Calculated properties

Calculations on conduction electrons in ZnGaAlTe3Se in P1 with HSE06+SOC yield a Seebeck coefficient at 300 K (doping 1e+18 per cm³) of -385 μV/K, a Seebeck coefficient at 300 K (doping 1e+19 per cm³) of -198 μV/K, a Seebeck coefficient at 300 K (doping 1e+20 per cm³) of -85 μV/K and a Seebeck coefficient at 300 K (doping 1e+21 per cm³) of -34 μV/K.

With r²SCAN+SOC, we obtain for mobile holes (h⁺) in LiBaAs in P-6m2 (remark: The undoped crystal's own electrons and holes change the coefficient by 10 μV/K or more up to 10¹⁸ per cm³ at 900 K, and the second set's often at heavier doping and lower temperature too. Those values hang on the gap, and on giving electrons and holes the same relaxation time. r2SCAN usually makes a gap too narrow. HSE06 gives these bands a gap of 1.20 eV) a Seebeck coefficient at 300 K (doping 1e+18 per cm³) of 421 μV/K, a Seebeck coefficient at 300 K (doping 1e+19 per cm³) of 232 μV/K, a Seebeck coefficient at 300 K (doping 1e+20 per cm³) of 96 μV/K and a Seebeck coefficient at 300 K (doping 1e+21 per cm³) of 38 μV/K.

With HSE06, we obtain for holes in DyVO4 in I41/amd a Seebeck coefficient at 300 K (doping 1e+18 per cm³) of 717 μV/K, a Seebeck coefficient at 300 K (doping 1e+19 per cm³) of 519 μV/K, a Seebeck coefficient at 300 K (doping 1e+20 per cm³) of 323 μV/K and a Seebeck coefficient at 300 K (doping 1e+21 per cm³) of 147 μV/K.

Calculations on conduction electrons in CaAu2SnSe4 in I222 with r²SCAN+SOC yield a Seebeck coefficient at 300 K (doping 1e+18 per cm³) of -424 μV/K, a Seebeck coefficient at 300 K (doping 1e+19 per cm³) of -232 μV/K, a Seebeck coefficient at 300 K (doping 1e+20 per cm³) of -90 μV/K and a Seebeck coefficient at 300 K (doping 1e+21 per cm³) of -53 μV/K.

With HSE06+SOC, we obtain for mobile holes (h⁺) in rubidium fluosilicate (Rb2SiF6) in Fm-3m (remark: The holes are so heavy that they may hop rather than move in bands, which the calculation assumes) a Seebeck coefficient at 300 K (doping 1e+18 per cm³) of 870 μV/K, a Seebeck coefficient at 300 K (doping 1e+19 per cm³) of 672 μV/K, a Seebeck coefficient at 300 K (doping 1e+20 per cm³) of 473 μV/K and a Seebeck coefficient at 300 K (doping 1e+21 per cm³) of 274 μV/K.

Calculations on conduction electrons in BiSF in Pnma with HSE06+SOC yield a Seebeck coefficient at 300 K (doping 1e+18 per cm³) of -568 μV/K, a Seebeck coefficient at 300 K (doping 1e+19 per cm³) of -371 μV/K, a Seebeck coefficient at 300 K (doping 1e+20 per cm³) of -182 μV/K and a Seebeck coefficient at 300 K (doping 1e+21 per cm³) of -38 μV/K.

Calculations on electrons in NaSCN·2H2O in C2/c with HSE06+SOC yield a Seebeck coefficient at 300 K (doping 1e+18 per cm³) of -439 μV/K, a Seebeck coefficient at 300 K (doping 1e+19 per cm³) of -249 μV/K, a Seebeck coefficient at 300 K (doping 1e+20 per cm³) of -94 μV/K and a Seebeck coefficient at 300 K (doping 1e+21 per cm³) of -48 μV/K.

With r²SCAN+SOC, we obtain for conduction electrons in Sr4As2O in I4/mmm a Seebeck coefficient at 300 K (doping 1e+18 per cm³) of -357 μV/K, a Seebeck coefficient at 300 K (doping 1e+19 per cm³) of -172 μV/K and a Seebeck coefficient at 300 K (doping 1e+20 per cm³) of -51 μV/K.